vdW-DF-cx gives orthorhombic BiTl2F5 in Fmm2 a unit cell volume (Z = 4) of 636.8 Å³.

DFT (PBEsol) gives monoclinic Sn2Ge2Te3Se in Cm a conventional cell volume of 439.4 Å³, a number of formula units Z of 2 and a volume per atom of 27.46 Å³.